First-principles data

compound	space group	system	functional	remark	result
Sn$_2$Pd$_8$Sc	Immm	-	r²SCAN	-	formation energy -0.61 eV/atom
AgPd$_4$	R-3m	-1% uniaxial deformation along [11-20]	PBEsol	-	energy relative to the unstrained cell 0.771 meV/atom; uniaxial stress, positive in tension -1.797 GPa
Zr4AuGaC2	P-6m2	-	r²SCAN	-	unscreened plasma energy of free electrons 3.71 eV; least unscreened plasma energy over polarisations 2.28 eV; lowest plasmon 14.48 eV; sunlight absorbed by an opaque piece 47 %; daylight through a 10 nm film 34 %; width of hyperbolic range 0.00 eV
CdMg$_2$Te$_3$	Cc	lithium dopant on a magnesium site, Wyckoff position 4a (0.0, 0.25, 0.5)	r²SCAN+rVV10 with HSE06 band edges	further charges may be stable	transition level above valence band (0/-1) 0.51 eV; transition level below conduction band (0/-1) 2.20 eV
Nb$_2$Cs$_5$S$_4$Cl$_9$	Immm	missing chlorine atom, 8l site at (0, 0.25, 0.13), under the defect's most favorable growth conditions	r²SCAN+rVV10 with HSE06 band edges	-	formation energy with Fermi level at valence band top (charge +1) 0.47 eV; formation energy with Fermi level at valence band top (charge 0) 1.46 eV; formation energy with Fermi level at valence band top (charge -1) 2.87 eV; formation energy with Fermi level at valence band top (charge -2) 5.73 eV; formation energy with Fermi level at valence band top (charge -3) 8.85 eV
monoclinic HfO$_2$	-	complex formed by a barium dopant on a hafnium site and a fluorine dopant on an oxygen site	r²SCAN	the host may rearrange around Ba_Hf–F_O(+1)	metastable transition level above valence band (+1/0) 0.52 eV
Al$_8$C$_3$N$_4$	R-3m	-	HSE06	-	density of states within about 0.4 eV of the Fermi level 0.065 states/eV per atom
Ge$_{11}$Si$_{18}$P$_3$	P1	-	r²SCAN	-	nearest neighbours (Si–P) 2.24 Å; nearest neighbours (Ge–P) 2.33 Å; nearest neighbours (Si–Si) 2.33 Å; nearest neighbours (Ge–Si) 2.37 Å
AlPdRhHf	F-43m	-	r²SCAN	-	reflectance (450 nm) 35 %; reflectance (550 nm) 34 %; reflectance (633 nm) 37 %; reflectance (650 nm) 39 %
BaPbGeO4	P212121	-	r²SCAN	-	hole Frohlich coupling 5.60; mean longitudinal polar phonon 43 meV
Al$_3$AgLa$_2$	P6$_3$/mmc	-	r²SCAN	-	unscreened plasma energy of free electrons 3.44 eV; least unscreened plasma energy over polarisations 3.18 eV; lowest plasmon 12.50 eV; plasmonic quality −ε1/ε2 at 633 nm 0.11; sunlight absorbed by an opaque piece 38 %; daylight through a 10 nm film 17 %
Pd$_3$MgCa$_2$As$_4$	P-4m2	-	r²SCAN	-	width of hyperbolic range 0.00 eV; mean interband ε2 from 800 to 2500 nm 27